PBEsol+DMFT run on rhombohedral Co3Zn2Ge2 [R-3m, no. 166] finished: electronic specific-heat coefficient γ = 17.234 mJ/(mol K²)
PBEsol+DMFT run on cubic Ti2CrIr [Fm-3m, no. 225] finished: electronic specific-heat coefficient γ = 12.020 mJ/(mol K²)
PBEsol+DMFT run on MoRu5 [P-62m] finished: electronic specific-heat coefficient γ = 13.044 mJ/(mol K²)
PBEsol+DMFT run on rhombohedral BaRh2In [R-3m, no. 166] finished: electronic specific-heat coefficient γ = 10.620 mJ/(mol K²)
PBEsol+DMFT run on trigonal Co2Si3 [P-3m1, no. 164] finished: electronic specific-heat coefficient γ = 4.615 mJ/(mol K²)
PBEsol+DMFT run on orthorhombic SrCu3O4 [Cmmm, no. 65], -1.5% uniaxial deformation along [010] finished: electronic specific-heat coefficient γ = 25.272 mJ/(mol K²)
PBEsol+DMFT run on hexagonal VFeSb [P63/mmc, no. 194], -3% uniaxial deformation along [1-100] finished: electronic specific-heat coefficient γ = 17.523 mJ/(mol K²)
PBEsol+DMFT run on FeCoZnSi [Pmma], 2 + 2 superlattice finished: electronic specific-heat coefficient γ = 14.856 mJ/(mol K²)
PBEsol+DMFT run on trigonal Ni2PtI9 [P3, no. 143] finished: electronic specific-heat coefficient γ = 34.67 mJ/(mol K²)
PBEsol+DMFT run on hexagonal Zr2TiN3 [P-62c, no. 190] finished: electronic specific-heat coefficient γ = 9.516 mJ/(mol K²)
PBEsol+DMFT run on tetragonal Pt5Co2Sn [I4/mmm, no. 139], using the Ni5Co2Sn cell parameters finished: electronic specific-heat coefficient γ = 44.520 mJ/(mol K²)
PBEsol+DMFT run on rhombohedral molybdenum disulfide (MoS2) [R-3m, no. 166] finished: electronic specific-heat coefficient γ = 2.898 mJ/(mol K²)
PBEsol+DMFT run on hexagonal MgNi2Te3 [P6322, no. 182] finished: electronic specific-heat coefficient γ = 10.794 mJ/(mol K²)
PBEsol+DMFT run on tetragonal Mo2RuIr5Al4 [I4/mmm, no. 139] finished: electronic specific-heat coefficient γ = 8.32 mJ/(mol K²)
PBEsol+DMFT run on tetragonal ZrTiAg2Cu2In2 [P-4m2, no. 115] finished: electronic specific-heat coefficient γ = 10.712 mJ/(mol K²)
PBEsol+DMFT run on trigonal Hf5NbC3 [P31m, no. 157] finished: electronic specific-heat coefficient γ = 17.442 mJ/(mol K²)
PBEsol+DMFT run on orthorhombic Co2Pt2NiAl5 [Amm2, no. 38], +1.2% uniaxial deformation along [010] finished: electronic specific-heat coefficient γ = 12.88 mJ/(mol K²)
PBEsol+DMFT run on SnVS2Se2 [P-6m2] finished: electronic specific-heat coefficient γ = 10.956 mJ/(mol K²)
PBEsol+DMFT run on tetragonal Co9ZnGa2 [P4/mmm, no. 123], (001) biaxial strain, ε = -1.5% finished: electronic specific-heat coefficient γ = 150.4 mJ/(mol K²)
PBEsol+DMFT run on Ni7Ga [I4/mmm], on the lattice of Fe7Ga finished: electronic specific-heat coefficient γ = 93.20 mJ/(mol K²)
PBEsol+DMFT run on Ni3Sb2 [Ibam], +2% biaxial strain in the (001) plane finished: electronic specific-heat coefficient γ = 6.380 mJ/(mol K²)
PBEsol+DMFT run on infinite-layer SrCuO2 [P4/mmm, no. 123], (001) biaxial strain, ε = +1.6% finished: electronic specific-heat coefficient γ = 2.692 mJ/(mol K²)
PBEsol+DMFT run on tetragonal Sr4NiPtZn2N2 [I4/mmm, no. 139] finished: electronic specific-heat coefficient γ = 13.94 mJ/(mol K²)
PBEsol+DMFT run on monoclinic Mo3S4Se2 [Cm, no. 8] finished: electronic specific-heat coefficient γ = 5.985 mJ/(mol K²)